| Formula | Symmetry | Method | Remark | Result |
|---|---|---|---|---|
| Ag5Co3F12 | P-62m | r²SCAN+U | - | magnetic moment 10.0 μB per formula unit |
| Ba₃HgTa₂O₉ | P3̄m1 | r²SCANh | - | net moment 0.00 μB per formula unit |
| Hf₄Fe | I4/m | MGGAC | - | net magnetic moment per formula unit 0.37 μB |
| ZrTiSi₃Se | Cmcm | r²SCAN | - | total spin moment 0.00 μB/formula unit |
| NiP2SnSe6 | C2 | r²SCAN+rVV10 | another spin order may be lower | magnetic moment 2.0 μB per formula unit |
| FeCo₃ | Pmmm | GGA-PBE | another spin order may be lower | magnetic moment per formula unit 7.20 μB |
| Nb₄CoGe | P4/mcc | r²SCAN | - | total magnetic moment 0.00 μB per formula unit |
| SmTlTe₂ | R3̄m | rMS-RPBEl | other calculations of this phase find no net moment | magnetic moment 5.19 μB/formula unit |
| Fe₃Al₂Si₃O₁₂ | Cc | r²SCAN+U | - | magnetic moment per formula unit 0.00 μB |
| AuRu(CN)₃ | C2/m | r²SCAN | - | net magnetic moment 0.00 μB/formula unit |
| Sr₂NbMoO₆ | I4/m | HSE | - | magnetic moment 0.00 μB per formula unit |
| CsCuHgS₂ | I4̄m2 | r²SCAN | - | total magnetic moment 0.00 μB per formula unit |